First-principles data

## HgBeS2 in I-42d, Hg vacancy
HSE06 results
E(0/+2) - E_VBM: 0.73 eV
E_CBM - E(0/+2): 1.77 eV
E(-2/0) - E_VBM: 0.85 eV
E_CBM - E(-2/0): 1.65 eV

## Tl2I3O9 in P-1, vacancy on the oxygen sublattice, site 2i at 0.41 0.2 0.41
HSE06 results
remark: From another starting structure this defect rearranged the whole cell, so a lower form exists, its energies are upper limits, and its levels may be wrong
E(0/+2) - E_VBM: 1.28 eV
E_CBM - E(0/+2): 1.68 eV

## Sr3P6O6N8 in P-3, oxygen self-interstitial
r2SCAN with HSE06 band edges results
E(-2/-1) - E_VBM: 1.79 eV
E_CBM - E(-2/-1): 4.22 eV

## Ba2BO3Br in P-3m1, selenium replacing bromine
HSE06 results
remark: further charges may be stable
E(-1/0) - E_VBM: 1.11 eV
E_CBM - E(-1/0): 3.77 eV

## CuHg2AlSe4 in I-4, Li on Hg's site, site 2c at 0 0.5 0.25
HSE06 results
E(-1/0) - E_VBM: 0.02 eV
E_CBM - E(-1/0): 0.85 eV

## HoAl3(BO3)4 (holmium aluminum borate) in R32, vacancy on the oxygen sublattice, site 18f at 0.03 0.22 0.19
r2SCAN with HSE06 band edges results
remark: further charges may be stable; 4f levels left out
E(0/+2) - E_VBM: 4.07 eV
E_CBM - E(0/+2): 3.46 eV

## Mg4Se3S in Pmn21, erbium replacing magnesium, site 4b at 0.24 0.67 0.0
r2SCAN+rVV10 with HSE06 band edges results
remark: further charges may be stable; 4f levels left out
E(0/+1) - E_VBM: 3.45 eV
E_CBM - E(0/+1): 0.41 eV

## HfZrO4 (HZO) in Pc, scandium replacing hafnium neighboring lanthanum replacing zirconium, an ordered alloy
HSE06 results
remark: the host may rearrange around La_Zr–Sc_Hf(+1)
E(0/+1) - E_VBM: 0.66 eV
E_CBM - E(0/+1): 4.92 eV

## SrCu2O4 in I41/a, interstitial Cu
HSE06 results
E(+1/+2) - E_VBM: 1.42 eV
E_CBM - E(+1/+2): 0.90 eV
E(0/+1) - E_VBM: 1.45 eV
E_CBM - E(0/+1): 0.86 eV
E(-1/0) - E_VBM: 1.67 eV
E_CBM - E(-1/0): 0.64 eV

## BaCa(CO3)2 in P21/m, Tb on Ca's site
r2SCAN with HSE06 band edges results
remark: 4f levels left out
E(-1/+1) - E_VBM: 4.94 eV
E_CBM - E(-1/+1): 1.78 eV
E(-2/-1) - E_VBM: 5.71 eV
E_CBM - E(-2/-1): 1.01 eV
E(-3/-2) - E_VBM: 5.99 eV
E_CBM - E(-3/-2): 0.73 eV

## β-Si3N4 in P63/m, In on Si's site
r2SCAN with HSE06 band edges results
remark: further charges may be stable
E(-1/0) - E_VBM: 1.05 eV
E_CBM - E(-1/0): 4.72 eV

## AlInMgTe4 in I-4, vacancy on the aluminum sublattice
r2SCAN+rVV10 with HSE06 band edges results
E(-1/0) - E_VBM: 0.84 eV
E_CBM - E(-1/0): 1.34 eV
E(-3/-2) - E_VBM: 1.77 eV
E_CBM - E(-3/-2): 0.42 eV

## TiS3 (titanium trisulfide) in P21/m, bromine replacing sulfur, site 2e at 0.74 0.25 0.45
r2SCAN+rVV10 with HSE06 band edges results
remark: further charges may be stable
E(0/+1) - E_VBM: 1.00 eV
E_CBM - E(0/+1): 0.08 eV

## Zr7Sr2O16 in R-3, nitrogen replacing oxygen, site 6c at 0 0 0.43
HSE06 results
remark: further charges may be stable
E(+2/+3) - E_VBM: 1.63 eV
E_CBM - E(+2/+3): 4.04 eV
E(+1/+2) - E_VBM: 1.70 eV
E_CBM - E(+1/+2): 3.97 eV
E(-1/+1) - E_VBM: 2.18 eV
E_CBM - E(-1/+1): 3.49 eV

## Sr4Se3S in R-3m, hydrogen at an interstitial site
r2SCAN+rVV10 with HSE06 band edges results
E(-1/+1) - E_VBM: 1.75 eV
E_CBM - E(-1/+1): 1.34 eV

## hexagonal lanthana in P-3m1, vacancy on the oxygen sublattice neighboring nitrogen replacing oxygen
r²SCAN results
remark: N_O–v_O(+6) has rearranged away from the named sites; N_O–v_O(+6) may not be converged; a level of N_O–v_O may be missing
E(+4/+6) - E_VBM: 0.73 eV

## Mg2SiO4 in Fd-3m, Li on Mg's site
DD-RSH-CAM results
remark: further charges may be stable
E(-1/0) - E_VBM: 2.66 eV
E_CBM - E(-1/0): 6.52 eV

## Si2ON2 in Cmc21, N vacancy
r2SCAN with HSE06 band edges results
remark: further charges may be stable
E(0/+1) - E_VBM: 2.99 eV
E_CBM - E(0/+1): 3.62 eV
E(-1/0) - E_VBM: 3.72 eV
E_CBM - E(-1/0): 2.88 eV
E(-2/-1) - E_VBM: 6.09 eV
E_CBM - E(-2/-1): 0.51 eV

## ZnMgSe2 in P3m1, vacancy on the zinc sublattice
HSE06 results
remark: further charges may be stable
E(0/+2) - E_VBM: 0.73 eV
E_CBM - E(0/+2): 2.05 eV
E(-2/0) - E_VBM: 1.12 eV
E_CBM - E(-2/0): 1.65 eV

## w-aluminum nitride, silicon replacing aluminum neighboring scandium replacing aluminum
HSE06 results
E(0/+1) - E_VBM: 5.12 eV
E_CBM - E(0/+1): 0.47 eV
E(-1/0) - E_VBM: 5.32 eV
E_CBM - E(-1/0): 0.28 eV

## Cd2HgO3 in R-3m, vacancy on the oxygen sublattice, site 3b at 0 0 0.5
HSE06 results
remark: further charges may be stable
E(+1/+2) - E_VBM: 1.24 eV
E_CBM - E(+1/+2): 0.07 eV
E(0/+1) - E_VBM: 1.30 eV
E_CBM - E(0/+1): 0.02 eV

## Ga2CuAsS2 in I-4m2, neodymium replacing copper
r2SCAN with HSE06 band edges results
remark: further charges may be stable; 4f levels left out
E(0/+2) - E_VBM: 1.03 eV
E_CBM - E(0/+2): 0.13 eV

## CaH2P2O7 in C2/c, interstitial O
HSE06 results
remark: further charges may be stable
E(+1/+2) - E_VBM: 0.51 eV
E_CBM - E(+1/+2): 7.19 eV
E(0/+1) - E_VBM: 2.21 eV
E_CBM - E(0/+1): 5.49 eV
E(-2/0) - E_VBM: 3.09 eV
E_CBM - E(-2/0): 4.61 eV

## R-Nb2O5 in C2/m, O vacancy, site 4i at 0.15 0 0.51
DD-RSH-CAM results
remark: further charges may be stable
E(+1/+2) - E_VBM: 4.13 eV
E_CBM - E(+1/+2): 0.90 eV